First-principles data

At the PET-OMat-S (machine-learned potential) level, Cd<sub>3</sub>HgSe<sub>3</sub>S in Amm2 shows a unit cell volume of 466.6 Å³ and a number of formula units Z of 2. According to MACE-MPA-0 (machine-learned potential), SbAlO2S in P4mm has a unit cell volume of 73.78 Å³ and a number of atoms in the cell of 5. According to r²SCAN, Ta5Ni4Os3 in P4/mmm has a unit cell volume of 172.4 Å³, a number of formula units Z of 1 and a volume per atom of 14.37 Å³. At the MS0 level, LuNbO<sub>4</sub> in C2/m shows a unit cell volume (Z = 4) of 355.1 Å³. According to MACE-MPA-0 (machine-learned potential), Hf<sub>2</sub>CAl in R3m has a unit cell volume (hexagonal axes) of 199.0 Å³, a number of atoms in the cell of 12 and a volume per atom of 16.58 Å³. According to r2SCAN+U, MgMo<sub>2</sub>O<sub>2</sub>(PO<sub>4</sub>)<sub>2</sub> in P1 has a unit cell volume (Z = 1) of 187.8 Å³. At the r²SCAN level, Rb<sub>2</sub>K<sub>4</sub>O<sub>3</sub> in C2/m shows a unit cell volume of 412.4 Å³ and a number of formula units Z of 2. According to MACE-MPA-0 (machine-learned potential), VNiSi in Pnma has a unit cell volume (Z = 4) of 146.0 Å³. According to PET-OMat-S (machine-learned potential), D03 Fe3Co in Fm-3m has a unit cell volume (16 atoms) of 183.6 Å³. According to r²SCAN, Y<sub>2</sub>Ni<sub>2</sub>C in P6<sub>3</sub>/mmc has a unit cell volume (10 atoms) of 169.6 Å³ and a volume per atom of 16.96 Å³. According to optB88-vdW, CaPCl in I4mm has a unit cell volume of 165.0 Å³ and a number of formula units Z of 2. According to PBE+U, Mg4MnO5 in P3m1 has a unit cell volume (Z = 2) of 251.4 Å³ and a volume per atom of 12.57 Å³. At the r²SCAN level, epsilon-Ag<sub>3</sub>Sn shows a unit cell volume (Z = 2) of 150.8 Å³ and a volume per atom of 18.85 Å³. According to r²SCAN, Nb2TaW6 in C2/m has a unit cell volume of 296.5 Å³, a number of formula units Z of 2 and a volume per atom of 16.47 Å³. At the SevenNet-l3i5 (machine-learned potential) level, ReTaAs3 in Cm shows a unit cell volume of 360.0 Å³ and a number of formula units Z of 4. According to r²SCAN, BaPdSe<sub>3</sub> in P6<sub>3</sub>/mmc has a unit cell volume of 262.5 Å³, a number of atoms in the cell of 10 and a volume per atom of 26.25 Å³. At the r²SCAN level, SrCa<sub>3</sub>O<sub>4</sub> in Cmmm shows a unit cell volume of 234.2 Å³ and a number of atoms in the cell of 16. At the r2SCAN+rVV10 level, KIBr2Cl2 in Fmmm shows a unit cell volume (48 atoms) of 1608 Å³. At the r2SCAN+rVV10 level, Tl<sub>2</sub>AgBSe<sub>4</sub> in P-1 shows a unit cell volume of 406.6 Å³ and a number of formula units Z of 2. At the PET-MAD-S 1.6 (machine-learned potential) level, Ta3VW4 in Cmmm shows a unit cell volume of 261.2 Å³, a number of atoms in the cell of 16 and a volume per atom of 16.33 Å³. At the r²SCAN level, HgPd2S3 in P-3m1 shows a unit cell volume (12 atoms) of 228.6 Å³. At the GGA-PBE level, γ-TiAl shows a unit cell volume of 32.46 Å³ and a number of formula units Z of 1. According to PET-OMAD-S (machine-learned potential), hcp Hf in P6<sub>3</sub>/mmc has a unit cell volume of 43.43 Å³ and a number of atoms in the cell of 2. At the GGA-PBE level, CoFe<sub>2</sub> in Fmmm shows a unit cell volume of 137.9 Å³ and a number of atoms in the cell of 12.